Q: What does SevenNet-l3i5 (machine-learned potential) give for Sn in P6/mmm?
A: The cell volume V (1 atom) is 28.68 Å³.

Q: What does DFT-LDA give for PtNi in R-3m?
A: The cell volume V (hexagonal axes, 6 atoms) is 76.19 Å³.

Q: What does r2SCAN meta-GGA give for orthorhombic ZnCaBaP2 in Cmc21, #36?
A: The cell volume V (Z = 4) is 497.2 Å³.

Task: estimate the MACE-MPA-0 (machine-learned potential) result for cubic Ni4Lu3YSb4 in P-43m, #215.
Answer: cell volume V (Z = 1) 248.6 Å³

Q: What does DFT (PBE) give for cubic perovskite caesium calcium bromide?
A: The cell volume V (5 atoms) is 192.3 Å³.

Q: What does r2SCAN meta-GGA give for monoclinic Al3Cr4Sc2C3 in C2/c, #15?
A: The cell volume V (48 atoms) is 611.5 Å³.

Task: estimate the DFT (PBE) result for trigonal AgCo2Ir in P3m1, #156.
Answer: cell volume V (4 atoms) 54.76 Å³ and volume per atom 13.69 Å³

Task: estimate the r2SCAN meta-GGA result for monoclinic Ga3Ni2Sr3 in C2/m, #12.
Answer: cell volume V (16 atoms) 389.1 Å³

Task: estimate the PET-OMat-S (machine-learned potential) result for rhombohedral Al3In2P4Sb in R3m, #160.
Answer: cell volume V (hexagonal axes) 742.9 Å³, number of formula units Z 3 and volume per atom 24.76 Å³

Q: What does HSE06 hybrid DFT give for orthorhombic CdPb4Te5 in Immm, #71?
A: The cell volume V (Z = 2) is 666.0 Å³.

Q: What does HSE06 hybrid DFT give for monoclinic InOsO4 in P21/c, #14 (remark: doubtful)?
A: The cell volume V (12 atoms) is 140.6 Å³.

Task: estimate the r2SCAN meta-GGA result for WAg5 in R32.
Answer: cell volume V (hexagonal axes) 303.4 Å³ and number of formula units Z 3

Task: estimate the DFT (PBEsol) result for orthorhombic GaYSe2H2 in Pmm2, #25.
Answer: cell volume V 91.42 Å³, number of formula units Z 1 and volume per atom 15.24 Å³

Q: What does r2SCAN+rVV10 give for rhombohedral CoRuVSi3 in R3m, #160?
A: The cell volume V (hexagonal axes, 18 atoms) is 249.9 Å³.

Q: What does MS0 give for orthorhombic InMgCl5 in Immm, #71?
A: The cell volume V (Z = 2) is 380.8 Å³.

Q: What does DFT (PBE) give for LiCo7O8 in R-3m?
A: The cell volume V (hexagonal axes, 48 atoms) is 441.6 Å³.

Task: estimate the r2SCAN meta-GGA result for hexagonal LiNaS in P63/mmc, #194.
Answer: cell volume V (6 atoms) 106.2 Å³

Q: What does r2SCAN meta-GGA give for orthorhombic tricobalt boride (Co3B) in Pnma, #62?
A: The cell volume V (16 atoms) is 147.8 Å³.

Task: estimate the HSE06 hybrid DFT result for orthorhombic HfTiB2 in Amm2, #38.
Answer: cell volume V 93.85 Å³ and number of atoms in the cell 8

Task: estimate the mBEEF result for orthorhombic PtSi in Pnma.
Answer: cell volume V (8 atoms) 116.8 Å³

Q: What does r2SCAN meta-GGA give for Ba2Mn3RuAs4 in C2/m?
A: The cell volume V (40 atoms) is 902.8 Å³ and the volume per atom is 22.57 Å³.

Task: estimate the r2SCAN+rVV10 result for In2ZrCl6 in Fm-3m.
Answer: cell volume V (36 atoms) 976.0 Å³ and volume per atom 27.11 Å³

Q: What does r2SCAN meta-GGA give for tetragonal Ag5Hf3 in P4/mmm, #123?
A: The cell volume V (8 atoms) is 152.3 Å³.

Task: estimate the HSE06 hybrid DFT result for rhombohedral Zn4HgSSe4 in R3m, #160.
Answer: cell volume V (hexagonal axes, 30 atoms) 709.9 Å³ and volume per atom 23.66 Å³